In3Ga3NP4As in P1, +1.5% biaxial strain in the (010) plane by DFT-PBEsol → energy relative to the unstrained cell 4.322 meV/atom, mean in-plane stress, positive in tension 2.148 GPa
BaSi₂ (barium disilicide) in P6/mmm, no. 191, under biaxial strain of -3% in the (11-20) plane by DFT-HSE06 (remark: doubtful) → energy relative to the unstrained cell 11.05 meV/atom